First-principles data

compound, symmetry, method, cell volume [Å³], number of formula units Z
potassium lithium bismuth antimonide K2Li4BiSb, Pmm2, r²SCAN, 226.7, 1